Calculated properties

CsRbAgSbCl6 (F-43m) by r2SCAN -> volume of the unit cell 1209 Å³, number of atoms in the cell 40
cubic La3SnP4 (Pm-3m) by SCAN -> conventional cell volume (8 atoms) 215.0 Å³